Simulation summary

G0W0@r²SCAN run on hexagonal MgVB4 in #191 finished: G0W0 quasiparticle lifetime of electrons 2 eV above the Fermi level = 5.0 fs, electron IMFP at 2 eV (G0W0) = 1.3 nm, electron IMFP at 5 eV (G0W0) = 0.9 nm, G0W0 quasiparticle lifetime of holes 2 eV below the Fermi level = 9.4 fs, inelastic mean free path (IMFP) of 2 eV holes from G₀W₀ = 3.9 nm
G0W0@r²SCAN run on orthorhombic YSe2S in #63, start: r²SCAN finished: G0W0 quasiparticle lifetime of electrons 2 eV above the Fermi level = 9.8 fs, electron IMFP at 2 eV (G0W0) = 12.0 nm, G0W0 quasiparticle lifetime of holes 2 eV below the Fermi level = 15.0 fs, inelastic mean free path (IMFP) of 2 eV holes from G₀W₀ = 6.1 nm, electron IMFP at 5 eV (G0W0) = 3.4 nm
G0W0@r²SCAN run on Mo2N in I41/amd finished: G0W0 quasiparticle lifetime of electrons 2 eV above the Fermi level = 4.8 fs, electron IMFP at 2 eV (G0W0) = 1.5 nm, electron IMFP at 5 eV (G0W0) = 0.6 nm, G0W0 quasiparticle lifetime of holes 2 eV below the Fermi level = 8.2 fs, inelastic mean free path (IMFP) of 2 eV holes from G₀W₀ = 2.6 nm
G0W0@r²SCAN run on orthorhombic SrTl4Te in #63, start: r²SCAN finished: G0W0 quasiparticle lifetime of electrons 2 eV above the Fermi level = 8.7 fs, electron IMFP at 2 eV (G0W0) = 6.2 nm, G0W0 quasiparticle lifetime of holes 2 eV below the Fermi level = 14.6 fs, inelastic mean free path (IMFP) of 2 eV holes from G₀W₀ = 5.0 nm, electron IMFP at 5 eV (G0W0) = 1.5 nm
G0W0@r²SCAN run on cubic Ba4As3 in #220 finished: G0W0 quasiparticle lifetime of electrons 2 eV above the Fermi level = 10.7 fs, electron IMFP at 2 eV (G0W0) = 1.7 nm, electron IMFP at 5 eV (G0W0) = 0.49 nm
G0W0@r²SCAN run on rhombohedral Zr2PTe in #160 finished: G0W0 quasiparticle lifetime of electrons 2 eV above the Fermi level = 4.6 fs, electron IMFP at 2 eV (G0W0) = 1.4 nm, electron IMFP at 5 eV (G0W0) = 0.6 nm, G0W0 quasiparticle lifetime of holes 2 eV below the Fermi level = 7.3 fs, inelastic mean free path (IMFP) of 2 eV holes from G₀W₀ = 2.8 nm
G0W0@r²SCAN run on Ag4Au4Sn in I4/mmm finished: G0W0 quasiparticle lifetime of electrons 2 eV above the Fermi level = 15.8 fs, electron IMFP at 2 eV (G0W0) = 18.5 nm, electron IMFP at 5 eV (G0W0) = 3.3 nm, G0W0 quasiparticle lifetime of holes 2 eV below the Fermi level = 16.1 fs, inelastic mean free path (IMFP) of 2 eV holes from G₀W₀ = 14.3 nm
G0W0@r²SCAN run on BaCu4As2 in R-3m finished: G0W0 quasiparticle lifetime of electrons 2 eV above the Fermi level = 8.4 fs, electron IMFP at 2 eV (G0W0) = 4.3 nm, electron IMFP at 5 eV (G0W0) = 1.6 nm, G0W0 quasiparticle lifetime of holes 2 eV below the Fermi level = 9.5 fs, inelastic mean free path (IMFP) of 2 eV holes from G₀W₀ = 1.87 nm
G0W0@r²SCAN run on orthorhombic NbTe3 in #63 finished: G0W0 quasiparticle lifetime of electrons 2 eV above the Fermi level = 7.4 fs, electron IMFP at 2 eV (G0W0) = 2.0 nm, electron IMFP at 5 eV (G0W0) = 1.4 nm, G0W0 quasiparticle lifetime of holes 2 eV below the Fermi level = 5.6 fs, inelastic mean free path (IMFP) of 2 eV holes from G₀W₀ = 1.7 nm
G0W0@r²SCAN run on Hf7N8 in P-1 finished: G0W0 quasiparticle lifetime of electrons 2 eV above the Fermi level = 7.5 fs, electron IMFP at 2 eV (G0W0) = 3.9 nm, electron IMFP at 5 eV (G0W0) = 0.7 nm, G0W0 quasiparticle lifetime of holes 2 eV below the Fermi level = 5.4 fs, inelastic mean free path (IMFP) of 2 eV holes from G₀W₀ = 3.0 nm